First-principles data

Compound, Space group, Method, Result
ThRhSbN, #129, r2SCAN, volume of the conventional unit cell 158.8 Å³; number of formula units Z 2; volume per atom 19.85 Å³
HfTaC2, R-3m, rSCAN, "cell volume (hexagonal axes, Z = 3) 140.5 Å³; volume per atom 11.71 Å³"
Ru2SiB2, #139, r2SCAN, volume of the unit cell (Z = 2) 103.3 Å³
AlGaAs2, P3m1, PBE+D3(BJ), cell volume V 91.35 Å³; number of formula units Z 1
Ru2CoPdSi8, P4mm, MACE-MPA-0 (machine-learned potential), cell volume V (Z = 1) 176.7 Å³
NbVIr6, P-6m2, MACE-MPA-0 (machine-learned potential), unit cell volume 117.0 Å³; number of formula units Z 1; volume per atom 14.63 Å³
intermetallic V7Rh, #229, r2SCAN+SOC, volume of the unit cell (16 atoms) 210.8 Å³
GaAl7N4Sb4, #160, r2SCAN, "unit cell volume (hexagonal axes, 48 atoms) 853.5 Å³"
TiCoRhGe (titanium cobalt rhodium germanide), #216, r2SCAN, unit cell volume (Z = 4) 215.0 Å³; volume per atom 13.44 Å³
CdHgZnS3 (cadmium mercury zinc sulfide), #156, Stillinger-Weber (force field), volume of the conventional unit cell (6 atoms) 138.6 Å³
osmium digermanide (OsGe2), #12, RPBE, cell volume 196.0 Å³; number of atoms in the cell 12
In2Ga4PAs5, Pmm2, PBEsol, unit cell volume (12 atoms) 287.0 Å³
GaAl2P3 (gallium aluminum phosphide), #9, GFN1-xTB (tight binding), unit cell volume (Z = 4) 522.1 Å³
Cd2SnMgO4 (cadmium tin magnesium oxide), #44, PBEsol, unit cell volume (16 atoms) 265.2 Å³
InAlP2 (indium aluminum phosphide), #160, GFN1-xTB (tight binding), cell volume V (hexagonal axes) 1149 Å³; number of formula units Z 12
ordered Mg0.8Cd0.2S, #119, r2SCAN, volume of the conventional unit cell (20 atoms) 464.0 Å³